First-principles data

- sulvanite-type Cu3TaS4 (space group P-43m), holes: HSE06 + spin-orbit coupling S at carrier concentration 1e+18 cm⁻³ and T = 900 K 745 μV/K, S at carrier concentration 1e+19 cm⁻³ and T = 900 K 547 μV/K, S at carrier concentration 1e+20 cm⁻³ and T = 900 K 350 μV/K, S at carrier concentration 1e+21 cm⁻³ and T = 900 K 165 μV/K
- NdIrSi3 (space group I4mm), p-type transport: HSE06 S at carrier concentration 1e+18 cm⁻³ and T = 900 K 8 μV/K, S at carrier concentration 1e+19 cm⁻³ and T = 900 K 8 μV/K, S at carrier concentration 1e+20 cm⁻³ and T = 900 K 8 μV/K, S at carrier concentration 1e+21 cm⁻³ and T = 900 K 7 μV/K
- BaZrTeO6 (space group P-31c), holes: HSE06 + spin-orbit coupling S at carrier concentration 1e+18 cm⁻³ and T = 900 K 811 μV/K, S at carrier concentration 1e+19 cm⁻³ and T = 900 K 612 μV/K, S at carrier concentration 1e+20 cm⁻³ and T = 900 K 414 μV/K, S at carrier concentration 1e+21 cm⁻³ and T = 900 K 218 μV/K
- Ag3O (space group P-31m), p-type transport: r²SCAN + spin-orbit coupling (remark: The undoped crystal's own electrons and holes change the coefficient by 10 μV/K or more up to 10²¹ per cm³ at 300 K, up to 10²¹ at 600 K and up to 10²¹ at 900 K, and the second set's often at heavier doping and lower temperature too. Those values, of which some even have their sign reversed, hang on the overlap, and on giving electrons and holes the same relaxation time. r2SCAN can close a real gap. HSE06 gives these bands no gap) S at carrier concentration 1e+18 cm⁻³ and T = 900 K -19 μV/K, S at carrier concentration 1e+19 cm⁻³ and T = 900 K -18 μV/K, S at carrier concentration 1e+20 cm⁻³ and T = 900 K -16 μV/K, S at carrier concentration 1e+21 cm⁻³ and T = 900 K 6 μV/K
- CaIn2P2 (space group P63/mmc), holes: HSE06 + spin-orbit coupling S at carrier concentration 1e+18 cm⁻³ and T = 900 K 498 μV/K, S at carrier concentration 1e+19 cm⁻³ and T = 900 K 304 μV/K, S at carrier concentration 1e+20 cm⁻³ and T = 900 K 128 μV/K
- Mg2Mo3O8 (space group P63mc), holes: HSE06 + spin-orbit coupling (remark: The holes are so heavy that they may hop rather than move in bands, which the calculation assumes) S at carrier concentration 1e+18 cm⁻³ and T = 900 K 874 μV/K, S at carrier concentration 1e+19 cm⁻³ and T = 900 K 676 μV/K, S at carrier concentration 1e+20 cm⁻³ and T = 900 K 477 μV/K, S at carrier concentration 1e+21 cm⁻³ and T = 900 K 276 μV/K
- Cu2CdGeS4 (space group I-42m), holes: HSE06 + spin-orbit coupling S at carrier concentration 1e+18 cm⁻³ and T = 900 K 745 μV/K, S at carrier concentration 1e+19 cm⁻³ and T = 900 K 546 μV/K, S at carrier concentration 1e+20 cm⁻³ and T = 900 K 350 μV/K, S at carrier concentration 1e+21 cm⁻³ and T = 900 K 166 μV/K
- La3SnO6 (space group R-3), n-type conduction: HSE06 + spin-orbit coupling S at carrier concentration 1e+18 cm⁻³ and T = 900 K -738 μV/K, S at carrier concentration 1e+19 cm⁻³ and T = 900 K -539 μV/K, S at carrier concentration 1e+20 cm⁻³ and T = 900 K -340 μV/K, S at carrier concentration 1e+21 cm⁻³ and T = 900 K -130 μV/K
- perovskite BaZrS3, p-type transport: r²SCAN + spin-orbit coupling (remark: The undoped crystal's own electrons and holes change the coefficient by 10 μV/K or more up to 10¹⁸ per cm³ at 900 K, and the second set's often at heavier doping and lower temperature too. Those values hang on the gap, and on giving electrons and holes the same relaxation time. r2SCAN usually makes a gap too narrow. HSE06 gives these bands a gap of 1.75 eV) S at carrier concentration 1e+18 cm⁻³ and T = 900 K 745 μV/K, S at carrier concentration 1e+19 cm⁻³ and T = 900 K 612 μV/K, S at carrier concentration 1e+20 cm⁻³ and T = 900 K 415 μV/K, S at carrier concentration 1e+21 cm⁻³ and T = 900 K 221 μV/K
- Ca2Bi2O5 (space group P-1), holes: r²SCAN + spin-orbit coupling (remark: The holes are so heavy that they may hop rather than move in bands, which the calculation assumes) S at carrier concentration 1e+18 cm⁻³ and T = 900 K 758 μV/K, S at carrier concentration 1e+19 cm⁻³ and T = 900 K 560 μV/K, S at carrier concentration 1e+20 cm⁻³ and T = 900 K 361 μV/K, S at carrier concentration 1e+21 cm⁻³ and T = 900 K 160 μV/K
- BiSeI (space group Pnma), p-type transport: HSE06 + spin-orbit coupling S at carrier concentration 1e+18 cm⁻³ and T = 900 K 737 μV/K, S at carrier concentration 1e+19 cm⁻³ and T = 900 K 555 μV/K, S at carrier concentration 1e+20 cm⁻³ and T = 900 K 358 μV/K, S at carrier concentration 1e+21 cm⁻³ and T = 900 K 173 μV/K
- Hf2TiNi4Sb4 (space group I-42m), p-type transport: r²SCAN + spin-orbit coupling (remark: The undoped crystal's own electrons and holes change the coefficient by 10 μV/K or more up to 10¹⁸ per cm³ at 600 K and up to 10¹⁹ at 900 K, and the second set's often at heavier doping and lower temperature too. Those values hang on the gap, and on giving electrons and holes the same relaxation time. HSE06 gives these bands a gap of 0.73 eV) S at carrier concentration 1e+18 cm⁻³ and T = 900 K 12 μV/K, S at carrier concentration 1e+19 cm⁻³ and T = 900 K 273 μV/K, S at carrier concentration 1e+20 cm⁻³ and T = 900 K 329 μV/K, S at carrier concentration 1e+21 cm⁻³ and T = 900 K 164 μV/K
- Bi2(SO4)3 (space group R-3), electrons: r²SCAN + spin-orbit coupling S at carrier concentration 1e+18 cm⁻³ and T = 900 K -726 μV/K, S at carrier concentration 1e+19 cm⁻³ and T = 900 K -528 μV/K, S at carrier concentration 1e+20 cm⁻³ and T = 900 K -329 μV/K, S at carrier concentration 1e+21 cm⁻³ and T = 900 K -124 μV/K
- Cs2S3 (space group Cmc2_1), n-type conduction: HSE06 + spin-orbit coupling S at carrier concentration 1e+18 cm⁻³ and T = 900 K -624 μV/K, S at carrier concentration 1e+19 cm⁻³ and T = 900 K -426 μV/K, S at carrier concentration 1e+20 cm⁻³ and T = 900 K -234 μV/K, S at carrier concentration 1e+21 cm⁻³ and T = 900 K -75 μV/K
- WO(P2O7) (space group Pnma), n-type conduction: HSE06 + spin-orbit coupling S at carrier concentration 1e+18 cm⁻³ and T = 900 K -776 μV/K, S at carrier concentration 1e+19 cm⁻³ and T = 900 K -578 μV/K, S at carrier concentration 1e+20 cm⁻³ and T = 900 K -379 μV/K, S at carrier concentration 1e+21 cm⁻³ and T = 900 K -174 μV/K
- CaGa2P2 (space group P63/mmc), electrons: r²SCAN + spin-orbit coupling (remark: The undoped crystal's own electrons and holes change the coefficient by 10 μV/K or more up to 10¹⁸ per cm³ at 600 K and up to 10¹⁹ at 900 K, and the second set's often at heavier doping and lower temperature too. Those values hang on the gap, and on giving electrons and holes the same relaxation time. r2SCAN usually makes a gap too narrow. HSE06 gives these bands a gap of 0.76 eV) S at carrier concentration 1e+18 cm⁻³ and T = 900 K -55 μV/K, S at carrier concentration 1e+19 cm⁻³ and T = 900 K -345 μV/K, S at carrier concentration 1e+20 cm⁻³ and T = 900 K -299 μV/K, S at carrier concentration 1e+21 cm⁻³ and T = 900 K -127 μV/K
- 8H-SiC, n-type conduction: r²SCAN + spin-orbit coupling S at carrier concentration 1e+18 cm⁻³ and T = 900 K -636 μV/K, S at carrier concentration 1e+19 cm⁻³ and T = 900 K -439 μV/K, S at carrier concentration 1e+20 cm⁻³ and T = 900 K -247 μV/K, S at carrier concentration 1e+21 cm⁻³ and T = 900 K -84 μV/K
- Ag2HgSiSe2S2 (space group C2), p-type transport: r²SCAN + spin-orbit coupling (remark: The undoped crystal's own electrons and holes change the coefficient by 10 μV/K or more up to 10¹⁸ per cm³ at 600 K and up to 10¹⁹ at 900 K, and the second set's often at heavier doping and lower temperature too. Those values, of which some even have their sign reversed, hang on the gap, and on giving electrons and holes the same relaxation time. r2SCAN usually makes a gap too narrow. HSE06 gives these bands a gap of 1.25 eV) S at carrier concentration 1e+18 cm⁻³ and T = 900 K -146 μV/K, S at carrier concentration 1e+19 cm⁻³ and T = 900 K 437 μV/K, S at carrier concentration 1e+20 cm⁻³ and T = 900 K 327 μV/K, S at carrier concentration 1e+21 cm⁻³ and T = 900 K 153 μV/K
- CsAlMo2O8 (space group P-3m1), p-type transport: r²SCAN + spin-orbit coupling S at carrier concentration 1e+18 cm⁻³ and T = 900 K 830 μV/K, S at carrier concentration 1e+19 cm⁻³ and T = 900 K 631 μV/K, S at carrier concentration 1e+20 cm⁻³ and T = 900 K 434 μV/K, S at carrier concentration 1e+21 cm⁻³ and T = 900 K 244 μV/K
- Ba2AlSbO6 (space group Fm-3m), holes: r²SCAN + spin-orbit coupling S at carrier concentration 1e+18 cm⁻³ and T = 900 K 841 μV/K, S at carrier concentration 1e+19 cm⁻³ and T = 900 K 643 μV/K, S at carrier concentration 1e+20 cm⁻³ and T = 900 K 445 μV/K, S at carrier concentration 1e+21 cm⁻³ and T = 900 K 248 μV/K
- NbO2 (space group I4_1/a), p-type transport: r²SCAN + spin-orbit coupling (remark: The undoped crystal's own electrons and holes change the coefficient by 10 μV/K or more up to 10¹⁹ per cm³ at 600 K and up to 10²⁰ at 900 K, and the second set's often at heavier doping and lower temperature too. Those values, of which some even have their sign reversed, hang on the gap, and on giving electrons and holes the same relaxation time. r2SCAN usually makes a gap too narrow. HSE06 gives these bands a gap of 1.27 eV) S at carrier concentration 1e+18 cm⁻³ and T = 900 K -280 μV/K, S at carrier concentration 1e+19 cm⁻³ and T = 900 K -254 μV/K, S at carrier concentration 1e+20 cm⁻³ and T = 900 K 110 μV/K, S at carrier concentration 1e+21 cm⁻³ and T = 900 K 238 μV/K
- YbClF (space group P4/nmm), p-type transport: r²SCAN + spin-orbit coupling (remark: The undoped crystal's own electrons and holes change the coefficient by 10 μV/K or more up to 10¹⁹ per cm³ at 300 K, up to 10²¹ at 600 K and up to 10²¹ at 900 K, and the second set's often at heavier doping and lower temperature too. Those values, of which some even have their sign reversed, hang on the gap, and on giving electrons and holes the same relaxation time. r2SCAN usually makes a gap too narrow. HSE06 gives these bands a gap of 2.61 eV; The holes are so heavy that they may hop rather than move in bands, which the calculation assumes) S at carrier concentration 1e+18 cm⁻³ and T = 900 K -227 μV/K, S at carrier concentration 1e+19 cm⁻³ and T = 900 K -230 μV/K, S at carrier concentration 1e+20 cm⁻³ and T = 900 K -261 μV/K, S at carrier concentration 1e+21 cm⁻³ and T = 900 K -327 μV/K
- hP12-WB2, n-type conduction: r²SCAN + spin-orbit coupling (remark: The undoped crystal's own electrons and holes change the coefficient by 10 μV/K or more up to 10²¹ per cm³ at 300 K, up to 10²¹ at 600 K and up to 10²¹ at 900 K, and the second set's often at heavier doping and lower temperature too. Those values hang on the overlap, and on giving electrons and holes the same relaxation time. r2SCAN can close a real gap) S at carrier concentration 1e+18 cm⁻³ and T = 900 K -7 μV/K, S at carrier concentration 1e+19 cm⁻³ and T = 900 K -7 μV/K, S at carrier concentration 1e+20 cm⁻³ and T = 900 K -7 μV/K, S at carrier concentration 1e+21 cm⁻³ and T = 900 K -7 μV/K
- PdTeI2 (space group P-1), p-type transport: r²SCAN + spin-orbit coupling (remark: The undoped crystal's own electrons and holes change the coefficient by 10 μV/K or more up to 10¹⁸ per cm³ at 300 K, up to 10²⁰ at 600 K and up to 10²⁰ at 900 K, and the second set's often at heavier doping and lower temperature too. Those values, of which some even have their sign reversed, hang on the gap, and on giving electrons and holes the same relaxation time. r2SCAN usually makes a gap too narrow. HSE06 gives these bands a gap of 0.49 eV) S at carrier concentration 1e+18 cm⁻³ and T = 900 K -71 μV/K, S at carrier concentration 1e+19 cm⁻³ and T = 900 K -46 μV/K, S at carrier concentration 1e+20 cm⁻³ and T = 900 K 151 μV/K, S at carrier concentration 1e+21 cm⁻³ and T = 900 K 134 μV/K
- AgScSe2 (space group P-3m1), n-type conduction: r²SCAN + spin-orbit coupling (remark: The undoped crystal's own electrons and holes change the coefficient by 10 μV/K or more up to 10¹⁸ per cm³ at 900 K, and the second set's often at heavier doping and lower temperature too. Those values hang on the gap, and on giving electrons and holes the same relaxation time. r2SCAN usually makes a gap too narrow. HSE06 gives these bands a gap of 1.38 eV) S at carrier concentration 1e+18 cm⁻³ and T = 900 K -383 μV/K, S at carrier concentration 1e+19 cm⁻³ and T = 900 K -519 μV/K, S at carrier concentration 1e+20 cm⁻³ and T = 900 K -330 μV/K, S at carrier concentration 1e+21 cm⁻³ and T = 900 K -158 μV/K
- NbSbO4 (space group Pna21), holes: HSE06 + spin-orbit coupling S at carrier concentration 1e+18 cm⁻³ and T = 900 K 765 μV/K, S at carrier concentration 1e+19 cm⁻³ and T = 900 K 566 μV/K, S at carrier concentration 1e+20 cm⁻³ and T = 900 K 368 μV/K, S at carrier concentration 1e+21 cm⁻³ and T = 900 K 169 μV/K
- MgCdO2 (space group Cm), electrons: HSE06 + spin-orbit coupling S at carrier concentration 1e+18 cm⁻³ and T = 900 K -483 μV/K, S at carrier concentration 1e+19 cm⁻³ and T = 900 K -288 μV/K, S at carrier concentration 1e+20 cm⁻³ and T = 900 K -119 μV/K
- Li2W2O7 (space group P-1), p-type transport: HSE06 + spin-orbit coupling (remark: The holes are so heavy that they may hop rather than move in bands, which the calculation assumes) S at carrier concentration 1e+18 cm⁻³ and T = 900 K 837 μV/K, S at carrier concentration 1e+19 cm⁻³ and T = 900 K 639 μV/K, S at carrier concentration 1e+20 cm⁻³ and T = 900 K 440 μV/K, S at carrier concentration 1e+21 cm⁻³ and T = 900 K 242 μV/K
- Sr3(BO3)P (space group P6_3/mmc), p-type transport: r²SCAN + spin-orbit coupling S at carrier concentration 1e+18 cm⁻³ and T = 900 K 764 μV/K, S at carrier concentration 1e+19 cm⁻³ and T = 900 K 565 μV/K, S at carrier concentration 1e+20 cm⁻³ and T = 900 K 366 μV/K, S at carrier concentration 1e+21 cm⁻³ and T = 900 K 165 μV/K
- norsethite BaMg(CO3)2 (space group R-3c), p-type transport: HSE06 + spin-orbit coupling S at carrier concentration 1e+18 cm⁻³ and T = 900 K 770 μV/K, S at carrier concentration 1e+19 cm⁻³ and T = 900 K 571 μV/K, S at carrier concentration 1e+20 cm⁻³ and T = 900 K 374 μV/K, S at carrier concentration 1e+21 cm⁻³ and T = 900 K 186 μV/K
- LaCuSnSe3 (space group P2_1/m), p-type transport: r²SCAN + spin-orbit coupling (remark: The undoped crystal's own electrons and holes change the coefficient by 10 μV/K or more up to 10¹⁸ per cm³ at 900 K, and the second set's often at heavier doping and lower temperature too. Those values hang on the gap, and on giving electrons and holes the same relaxation time. r2SCAN usually makes a gap too narrow) S at carrier concentration 1e+18 cm⁻³ and T = 900 K 672 μV/K, S at carrier concentration 1e+19 cm⁻³ and T = 900 K 517 μV/K, S at carrier concentration 1e+20 cm⁻³ and T = 900 K 322 μV/K, S at carrier concentration 1e+21 cm⁻³ and T = 900 K 147 μV/K
- Ga8As7N (space group F-43m), p-type transport: r²SCAN + spin-orbit coupling (remark: The undoped crystal's own electrons and holes change the coefficient by 10 μV/K or more up to 10²⁰ per cm³ at 300 K, up to 10²⁰ at 600 K and up to 10²⁰ at 900 K, and the second set's often at heavier doping and lower temperature too. Those values, of which some even have their sign reversed, hang on the overlap, and on giving electrons and holes the same relaxation time. r2SCAN can close a real gap. HSE06 gives these bands no gap) S at carrier concentration 1e+18 cm⁻³ and T = 900 K 7 μV/K, S at carrier concentration 1e+19 cm⁻³ and T = 900 K 10 μV/K, S at carrier concentration 1e+20 cm⁻³ and T = 900 K 42 μV/K, S at carrier concentration 1e+21 cm⁻³ and T = 900 K 103 μV/K